{"formula": "Ag3ZrF8", "sg": "Pm-3m", "xc": "HSE06", "calculated band gap in one spin channel [eV]": 5.09}
{"formula": "monoclinic Tl3Mo10O30", "sg": "C2/m, No. 12", "xc": "HSE06", "calculated band gap in one spin channel [eV]": 0.49}
{"formula": "cubic SrCaFeSnO6", "sg": "F-43m, No. 216", "xc": "HSE06", "calculated band gap in one spin channel [eV]": 3.41}
{"formula": "Ba2CaFeO6", "sg": "Fm-3m", "xc": "HSE06", "calculated band gap in one spin channel [eV]": 3.05}
{"formula": "monoclinic SrCe2PuAs4", "sg": "P2/m, No. 10", "xc": "HSE06", "calculated band gap in one spin channel [eV]": 0.68}
{"formula": "NiSbS", "sg": "Pmn21", "xc": "HSE06", "calculated band gap in one spin channel [eV]": 0.88}
{"formula": "orthorhombic TlCu4F7", "sg": "Immm, No. 71", "xc": "HSE06", "calculated band gap in one spin channel [eV]": 4.17}
{"formula": "Li4TaO5", "sg": "I4/m", "xc": "HSE06", "calculated band gap in one spin channel [eV]": 5.81}
{"formula": "triclinic Eu2AmMoO6", "sg": "P-1, No. 2", "xc": "HSE06", "calculated band gap in one spin channel [eV]": 4.78}
{"formula": "tetragonal Ba4MnSb4", "sg": "P42/nmc, No. 137", "xc": "HSE06", "calculated band gap in one spin channel [eV]": 1.39}
{"formula": "rhombohedral Sr2ZnNbO6", "sg": "R-3, No. 148", "xc": "HSE06", "calculated band gap in one spin channel [eV]": 5.50}
{"formula": "rhombohedral Mn2Se3", "sg": "R-3m, No. 166", "xc": "HSE06", "calculated band gap in one spin channel [eV]": 2.12}
{"formula": "cubic Ba4Ta3VO12", "sg": "Im-3m, No. 229", "xc": "HSE06", "calculated band gap in one spin channel [eV]": 1.92}
{"formula": "cubic AmSe", "sg": "Fm-3m, No. 225", "xc": "HSE06", "calculated band gap in one spin channel [eV]": 3.01}
{"formula": "monoclinic NiMn3(PO4)4", "sg": "Pm, No. 6", "xc": "HSE06", "calculated band gap in one spin channel [eV]": 4.14}
{"formula": "orthorhombic Ag3PdF8", "sg": "C222, No. 21", "xc": "HSE06", "calculated band gap in one spin channel [eV]": 1.43}
{"formula": "orthorhombic CuMnIrS4", "sg": "Imma, No. 74", "xc": "HSE06", "calculated band gap in one spin channel [eV]": 1.64}
{"formula": "NaV3Cl8", "sg": "R-3m", "xc": "HSE06", "calculated band gap in one spin channel [eV]": 5.87}
{"formula": "Li3PuAs2", "sg": "P-3m1", "xc": "HSE06", "calculated band gap in one spin channel [eV]": 1.48}
{"formula": "rhombohedral Ag2RhCl6", "sg": "R-3, No. 148", "xc": "HSE06", "calculated band gap in one spin channel [eV]": 3.15}